With DFT-HSE06, we obtain for the Ti(Si)–Si(N) pair in β-silicon nitride a metastable (0/-) charge transition level above the VBM of 4.03 eV, a metastable (0/-) charge transition level below the CBM of 1.75 eV, a metastable (-/2-) charge transition level above the VBM of 4.02 eV and a metastable (-/2-) charge transition level below the CBM of 1.75 eV.
With DFT-HSE06, we obtain for v(O) in Si2N2O (disilicon dinitride oxide) in Cmc21, #36 a metastable (2+/+) charge transition level above the VBM of 1.67 eV, a metastable (2+/+) charge transition level below the CBM of 4.93 eV, a metastable (+/0) charge transition level above the VBM of 0.99 eV and a metastable (+/0) charge transition level below the CBM of 5.62 eV.
With DFT-r2SCAN, we obtain for the H(i)–B(Be) pair in wurtzite beryllium oxide (remark: B_Be–H_i(-4) may not be converged) a metastable (3-/4-) charge transition level above the VBM of 7.75 eV.
With DFT-HSE06, we obtain for the H(i)–Si(Zn) pair in wurtzite zinc oxide in P63mc, #186 a metastable (2+/+) charge transition level above the VBM of 1.10 eV and a metastable (2+/+) charge transition level below the CBM of 1.44 eV.
Calculations on the S(N)–C(B) pair in cubic boron nitride with DFT-r2SCAN (remark: C_B–S_N(-2) can rearrange into a lower defect; C_B–S_N(-2) has rearranged away from the named sites; C_B–S_N can rearrange into a lower defect) yield a metastable (-/2-) charge transition level above the VBM of 4.78 eV.
With DFT-r2SCAN, we obtain for N on O's site next to Y on Ti's site in anatase TiO2 in I41/amd (remark: N_O–Y_Ti(+4) has rearranged away from the named sites; N_O–Y_Ti(+4) may not be converged; the host may rearrange around N_O–Y_Ti(+4)) a metastable (5+/4+) charge transition level above the VBM of 0.05 eV and a metastable (4+/3+) charge transition level above the VBM of 1.32 eV.
With DFT-HSE06, we obtain for the H(i)–C(Al) pair in α-alumina (remark: C_Al–H_i(-2) has rearranged away from the named sites) a metastable (-/2-) charge transition level above the VBM of 5.65 eV and a metastable (-/2-) charge transition level below the CBM of 2.46 eV.
Calculations on the Mg(Hf)–F(O) pair in ferroelectric orthorhombic hafnium oxide with DFT-r2SCAN (remark: the host may rearrange around F_O–Mg_Hf(+1)) yield a metastable (+/0) charge transition level above the VBM of 0.21 eV.
Calculations on the N(O)–Al(Sc) pair in cubic scandium oxide with DFT-HSE06 yield a metastable (2+/+) charge transition level above the VBM of 2.30 eV, a metastable (2+/+) charge transition level below the CBM of 3.39 eV, a metastable (+/0) charge transition level above the VBM of 1.94 eV and a metastable (+/0) charge transition level below the CBM of 3.75 eV.
With DFT-HSE06, we obtain for the In(Cd)–Cl(Te) pair in zinc blende cadmium telluride a metastable (2+/+) charge transition level above the VBM of 1.07 eV, a metastable (2+/+) charge transition level below the CBM of 0.44 eV, a metastable (+/0) charge transition level above the VBM of 0.90 eV and a metastable (+/0) charge transition level below the CBM of 0.61 eV.
With DFT-HSE06, we obtain for the H(i)–Be(B) pair in c-boron arsenide a metastable (0/-) charge transition level above the VBM of 1.61 eV, a metastable (0/-) charge transition level below the CBM of 0.21 eV, a metastable (-/2-) charge transition level above the VBM of 1.38 eV and a metastable (-/2-) charge transition level below the CBM of 0.45 eV.
Calculations on the O(C)–N(C) pair in 4H-silicon carbide with DFT-r2SCAN yield a metastable (+/0) charge transition level above the VBM of 2.48 eV and a metastable (0/-) charge transition level above the VBM of 2.42 eV.
Calculations on the F(i)–F(i) pair in InGaZnO4 (IGZO) in P2/m, #10 (modeled as an ordered alloy) with DFT-r2SCAN yield a metastable (0/-) charge transition level above the VBM of 0.88 eV and a metastable (-/2-) charge transition level above the VBM of 0.98 eV.
With DFT-HSE06, we obtain for the S(O)–Ge(Si) pair in alpha-quartz silica in P3221, #154 a metastable (2+/+) charge transition level above the VBM of 0.32 eV and a metastable (2+/+) charge transition level below the CBM of 7.46 eV.
With DFT-HSE06, we obtain for the F(i)–La(Zr) pair in monoclinic zirconia (remark: the host may rearrange around La_Zr–F_i(0)) a metastable (0/-) charge transition level above the VBM of 2.44 eV and a metastable (0/-) charge transition level below the CBM of 2.77 eV.
With DFT-HSE06, we obtain for the Y(Hf)–F(O) pair in HfSiO4 (hafnium silicate) in I41/amd, #141 (remark: the host may rearrange around F_O–Y_Hf(-2)) a metastable (-/2-) charge transition level above the VBM of 5.00 eV and a metastable (-/2-) charge transition level below the CBM of 2.24 eV.
Calculations on the v(O)–As(Ge) pair in rutile germanium dioxide with DFT-HSE06 yield a metastable (3+/2+) charge transition level above the VBM of 1.65 eV, a metastable (3+/2+) charge transition level below the CBM of 2.09 eV, a metastable (2+/+) charge transition level above the VBM of 1.34 eV, a metastable (2+/+) charge transition level below the CBM of 2.40 eV, a metastable (+/0) charge transition level above the VBM of 3.66 eV and a metastable (+/0) charge transition level below the CBM of 0.08 eV.
With DFT-r2SCAN, we obtain for the v(Y)–Si(Y) pair in bixbyite yttrium oxide a metastable (-/2-) charge transition level above the VBM of 0.84 eV and a metastable (2-/3-) charge transition level above the VBM of 4.75 eV.
Calculations on the Mg(Al)–C(N) pair in wurtzite aluminum nitride with DFT-HSE06 yield a metastable (3+/2+) charge transition level above the VBM of 0.72 eV, a metastable (3+/2+) charge transition level below the CBM of 4.88 eV, a metastable (2+/+) charge transition level above the VBM of 1.19 eV, a metastable (2+/+) charge transition level below the CBM of 4.41 eV, a metastable (+/0) charge transition level above the VBM of 0.49 eV and a metastable (+/0) charge transition level below the CBM of 5.11 eV.
With DFT-HSE06, we obtain for the H(i)–Al(Zn) pair in zinc blende ZnS in F-43m, #216 a metastable (2+/+) charge transition level above the VBM of 2.11 eV, a metastable (2+/+) charge transition level below the CBM of 1.26 eV, a metastable (+/0) charge transition level above the VBM of 0.62 eV and a metastable (+/0) charge transition level below the CBM of 2.76 eV.